r2SCAN shifted to the HSE06 gap run on monoclinic In2Na3O12P3 (C2/c, no. 15) finished: lowest photon energy with direct absorption coefficient α_dir ≥ 1 μm⁻¹ = 6.21 eV, calculated energy difference ΔE (absorption onset minus band gap) = 0.84 eV, lowest photon energy with direct absorption coefficient α_dir ≥ 10 μm⁻¹ = 7.04 eV, 589 nm absorption coefficient due to k-conserving transitions = 0.00 per μm, ideal solar conversion efficiency of a 0.5 micron thick PV cell without phonon-assisted absorption = 0.0 %
r2SCAN run on Dy2OS2 (P21/c) finished: average on-site force constant of Dy = 175 N/m, average on-site force constant of O = 174 N/m, average on-site force constant of S = 113 N/m
r2SCAN+rVV10 with HSE06 band edges run on F-43m BAs(110) on R-3m CuAlO2(01-12) finished: VBM of the film relative to the substrate = 1.11 eV, CBM of the film relative to the substrate = -0.63 eV
r2SCAN run on tetragonal CoPdSi2Y (I-4m2, no. 119) (remark: metallic, and in good metals electrons carry most of the heat) finished: Pugh ratio (K/G) = 1.68, speed of longitudinal sound waves = 6.18 km/s, shear-wave speed c_s = 3.55 km/s, average sound speed v_avg = 3.95 km/s, θ_Debye = 467 K, κ_min = 1.2 W/(m·K)
r2SCAN with HSE06 band edges run on BaZn3V2O8(OH)2 (R-3m), Mo on V's site (remark: further charges may be stable; By its imaginary polar vibration the perfect crystal would distort at 0 K, and these numbers are for the undistorted form) finished: charge-state transition level (1+/0) referenced to the VBM = 3.85 eV, charge-state transition level (1+/0) under the CBM = 0.81 eV
r2SCAN run on Na2YbWO4(PO4) (Ibca) finished: saturation magnetic polarisation J_s = 0.063 T
r2SCAN+SOC run on orthorhombic discandium trisulfide (Fddd, no. 70) finished: split-off energy Δ_so = 0.098 eV, energy separation of the spin-split valence bands = 0.00 meV, valence-band spin-splitting coefficient α = 0.00 eV Å, conduction band spin-splitting energy = 0.00 meV, linear spin-splitting coefficient of the conduction band = 0.00 eV Å
r2SCAN run on tetragonal Hf3NbZn4 (P4/mmm, no. 123) finished: 5d-projected local density of states at the Fermi level per eV per hafnium atom = 0.39, 4d-projected local density of states at the Fermi level per eV per niobium atom = 0.42, 3d-projected local density of states at the Fermi level per eV per zinc atom = 0.007
r2SCAN+rVV10 run on monoclinic Cu(IO3)2·2H2O (P21/c, no. 14) finished: CBM effective mass = 24.00 m₀
r2SCAN run on trigonal AsHfSbTi (P-3m1, no. 164) finished: hafnium 5d occupation number per atom = 3.2, centre of gravity of the occupied Hf 5d states with respect to the Fermi energy = -3.13 eV, titanium 3d occupation number per atom = 3.0, centre of gravity of the occupied Ti 3d states with respect to the Fermi energy = -2.18 eV, antimony 5s occupation number per atom = 1.5, centre of gravity of the occupied Sb 5s states with respect to the Fermi energy = -9.97 eV
r2SCAN run on tetragonal IrLa2 (P42/mnm, no. 136) finished: theoretical density = 7.70 g/cm³
r2SCAN+rVV10 run on Y(0001) in contact with ScPO4(100) (remark: this method failed its lab check) finished: separation work = 1.50 J m⁻², effective work of adhesion min(W_sep, 2γ_metal) = 1.50 J m⁻², wetting angle θ = 76 °
r2SCAN+rVV10 with HSE06 band edges run on smirnite (Bi2O5Te), point defect Te_i, at the chemical potential limit most favorable to the defect finished: energy of formation for net charge +4 with the electron chemical potential at the VBM = -4.20 eV, energy of formation for net charge +2 with the electron chemical potential at the VBM = -0.38 eV, energy of formation for net charge +1 with the electron chemical potential at the VBM = 2.09 eV, energy of formation for net charge 0 with the electron chemical potential at the VBM = 3.44 eV
r2SCAN run on monoclinic AuBa2Sn2 (C2/m, no. 12) (remark: metallic, and in good metals electrons carry most of the heat) finished: Pugh ratio (K/G) = 1.94, speed of longitudinal sound waves = 2.98 km/s, shear-wave speed c_s = 1.65 km/s, average sound speed v_avg = 1.83 km/s, θ_Debye = 167 K, κ_min = 0.33 W/(m·K)
r2SCAN run on V3Mn8Ga (P3m1) finished: vanadium 3d occupation number per atom = 3.9, centre of gravity of the occupied V 3d states with respect to the Fermi energy = -1.74 eV, manganese 3d occupation number per atom = 5.8, centre of gravity of the occupied Mn 3d states with respect to the Fermi energy = -2.57 eV, gallium 4s occupation number per atom = 1.3, centre of gravity of the occupied Ga 4s states with respect to the Fermi energy = -7.27 eV
r2SCAN+U run on NiMnO2F2 (P2/c) finished: average QTAIM atomic volume of Ni = 8.6 Å3, average QTAIM atomic volume of Mn = 6.7 Å3, average QTAIM atomic volume of O = 11.4 Å3, average QTAIM atomic volume of F = 11.3 Å3